{"formula": "MnNi2Zn2", "sg": "C2/m", "xc": "DFT (r2SCAN)", "quadrupole coupling size (Ni) [MHz]": 3.21, "highest NQR line (Ni) [MHz]": 1.70, "field gradient Vzz (Zn) [×10²¹ V/m²]": -1.54, "field gradient's asymmetry (Zn)": 0.49, "quadrupole coupling size (Zn) [MHz]": 4.55, "highest NQR line (Zn) [MHz]": 1.31}
{"formula": "Cs₂MgSe₆U₂", "sg": "C2/m", "xc": "r2SCAN+rVV10", "quadrupole coupling size (Mg) [MHz]": 0.754, "highest NQR line (Mg) [MHz]": 0.217}
{"formula": "AtBr₂Fr", "sg": "R3̄m", "xc": "r2SCAN+rVV10", "quadrupole coupling size (Br) [MHz]": 325, "highest NQR line (Br) [MHz]": 163}
{"formula": "AuBaNaS₄Sn", "sg": "I4̄", "xc": "r2SCAN+rVV10", "quadrupole coupling size (S) [MHz]": 20.1, "highest NQR line (S) [MHz]": 10.5}